GeIn$_2$N$_4$Zn [I-42m]
functional: HSE06 with spin-orbit coupling where it matters, averaged at 300 K, over all directions
average hole effective mass (HSE06): 0.95 m_0

CoTaY [P4/nmm]
functional: r2SCAN
average Bader charge of Y: 1.44 e
average Bader charge of Ta: 0.58 e
average Bader charge of Co: -2.02 e

Ga-1212 Cu$_2$EuGaO$_7$Sr$_2$, absolute temperature 600 K
functional: r2SCAN
median phonon mean free path for heat conduction: 6.9 nm
median group velocity of heat-carrying phonons: 2.7 km/s
median heat-carrier lifetime: 2.6 ps

TlPbTeCl [R3m]
functional: PBEsol
lowest zone-center optical phonon frequency (negative if imaginary): 41.52 cm^-1

Cd$_3$Hg$_2$SeTe$_4$ [R3m]
functional: PBEsol
remark: without LO-TO splitting
highest Γ-point phonon frequency: 178 cm^-1

BaP4Te2 [Pnma], As on P's site, site 4c at 0.38 0.25 0.12, in the growth that favours it most
functional: r2SCAN+rVV10 with HSE06 band edges
remark: further charges may be stable
formation energy with the Fermi level at midgap: 0.08 eV

a-Si–Al–O–N (20 at.% Si, 18.5 at.% Al, 49.2 at.% O and 12.3 at.% N)
functional: r2SCAN+rVV10
remark: a learned potential made the glass
ρ: 2.79 g cm⁻³

Ag$_2$Ge$_4$La$_3$Pt$_2$ [Immm]
functional: r2SCAN
bulk modulus: 97 GPa

AlTe$_2$Tl [I4/mcm]
functional: r2SCAN+rVV10
Al–Te nearest-neighbor distance: 2.64 Å
closest Tl–Tl contact distance: 3.41 Å

AgCuHgSnS4 [I-4]
functional: HSE06 + spin-orbit coupling
thermopower S (undoped, a direction, 600 K): -412 μV/K
thermopower S (undoped, a direction, 900 K): -256 μV/K
undoped c-axis Seebeck coefficient at 600 K: -420 μV/K
undoped c-axis Seebeck coefficient at 900 K: -265 μV/K

CeNaPu$_2$Se$_4$ [P2/m]
functional: r2SCAN+rVV10
EFG V$_{zz}$ (Na): 0.09 ×10²¹ V/m²
EFG asymmetry parameter η at the Na site: 0.40
abs(C$_Q$) for Na: 0.238 MHz
highest Na NQR frequency: 0.122 MHz

MoNi$_5$ [Cmmm]
functional: SevenNet-0 (machine-learned potential)
Voigt–Reuss–Hill shear modulus: 65.35 GPa
Young's modulus (Voigt–Reuss–Hill average): 178.9 GPa
ν$_H$: 0.369
polycrystalline P-wave velocity: 5.808 km/s
polycrystalline shear wave velocity: 2.646 km/s
Debye temperature from elastic wave velocities: 392.9 K

tetragonal HgCdTe$_2$ (001) [zincblende (100)] grown on orthorhombic YF$_3$ (010)
functional: r2SCAN+rVV10
W$_{sep}$: 0.22 J m-2
shortest interatomic distance across the interface: 2.79 Å
dipole-induced potential shift at the interface: 0.00 eV

AgAuSe$_4$ [P2/c], absolute temperature 600 K
functional: r2SCAN
a-axis lattice thermal conductivity of a single 100 nm grain: 0.62 W m-1 K-1
single-grain lattice thermal conductivity κ$_l$ (b axis, 100 nm grain): 0.32 W m-1 K-1
κ$_L$ along c in a single 100 nm grain: 0.81 W m-1 K-1

NiRh$_3$Se$_8$ [C2/m]
functional: r2SCAN+rVV10
Ni–Se nearest-neighbor distance: 2.39 Å
Rh–Se nearest-neighbor distance: 2.47 Å

FeCoNiAl [F-43m]
functional: r2SCAN
elastic constant C$_{11}$: 244 GPa
elastic constant C$_{12}$: 152 GPa
elastic constant C$_{44}$: 150 GPa

CrO$_3$Tl(010) [Pnma], outermost layer O, subsurface Cr, from the bulk band edges
functional: HSE06
E$_{vac}$ − E$_{CBM}$: 5.26 eV

HfMgPtZn [F-43m]
functional: r2SCAN
elastic constant C$_{11}$: 166 GPa
elastic constant C$_{12}$: 118 GPa
elastic constant C$_{44}$: 74.8 GPa

C$_3$Sc$_2$Tl$_4$Zr$_2$ [P-3m1]
functional: r2SCAN
mass density: 8.69 g cm⁻³
formation energy ΔE$_{cp}$ relative to the most competing phases: 18 meV per atom
cohesive energy E$_c$: 5.18 eV/atom
density of states at the Fermi level: 0.28 per eV per atom

Ba2SrMn2O8 [R-3m], -0.75% biaxial strain in the (0001) plane
functional: PBEsol
lowest zone-center optical phonon frequency (negative if imaginary): -61.15 cm^-1

rock-salt NaF [Fm-3m]
functional: r2SCAN
average Bader charge of Na: 0.89 e
average Bader charge of F: -0.89 e

NaP$_5$ [Pnma]
functional: r2SCAN
rigidity modulus: 22.2 GPa
E: 56.4 GPa
Poisson ratio (ν): 0.27
mass density: 2.33 g cm⁻³
incompressibility K: 37.9 GPa
A^U: 2.3

AuLa$_8$Zn$_2$ [C2/m]
functional: r2SCAN
EFG V$_{zz}$ (Zn): -2.94 ×10²¹ V/m²
EFG asymmetry parameter η at the Zn site: 0.24
abs(C$_Q$) for Zn: 8.68 MHz
highest Zn NQR frequency: 2.57 MHz

AgS$_4$Sc$_5$Se$_4$ [Imm2]
functional: N12
cell volume per atom: 22.6 A^3/atom

C12H12CoN2O6V2 [P-1]
functional: r2SCAN+rVV10
mean combined spin moment of each Co atom and the polarization it induces: 3 μB

HfSe$_2$Te$_2$Ti [P-3m1]
functional: r2SCAN+D3(BJ)
remark: without LO-TO splitting
highest Γ-point phonon frequency: 275 cm^-1

monoclinic Zn$_3$Mo$_2$O$_9$ (001) grown on monoclinic LuTaO$_4$ (010)
functional: r2SCAN+rVV10
W$_{sep}$: 1.14 J m-2
shortest interatomic distance across the interface: 2.23 Å
dipole-induced potential shift at the interface: -0.760 eV

La$_2$O$_4$SeSi [Pbcm], hole carriers
functional: HSE06 + spin-orbit coupling
Seebeck coefficient at 300 K and a carrier concentration of 1e+18 cm⁻³: 640 μV/K
Seebeck coefficient at 300 K and a carrier concentration of 1e+19 cm⁻³: 442 μV/K
Seebeck coefficient at 300 K and a carrier concentration of 1e+20 cm⁻³: 247 μV/K
Seebeck coefficient at 300 K and a carrier concentration of 1e+21 cm⁻³: 76 μV/K

RbS$_2$Y [R-3m], missing sulfur atom, growth conditions giving the lowest defect formation energy
functional: r2SCAN+rVV10 with HSE06 band edges
remark: further charges may be stable
ΔE$_f$(q = +2) with the Fermi energy at the VBM: -3.39 eV
ΔE$_f$(q = +1) with the Fermi energy at the VBM: -1.64 eV
ΔE$_f$(q = 0) with the Fermi energy at the VBM: 1.21 eV

HfPdAg [I4mm], +0.5% uniaxial strain along [110]
functional: PBEsol
theoretical VBM–CBM gap: 0.00 eV

PtGe2 on Si(111)
functional: r2SCAN
energy per unit interface area: 0.61 J m-2

C5H13ClN2O [P21]
functional: r2SCAN+rVV10
formation enthalpy: -0.39 eV/atom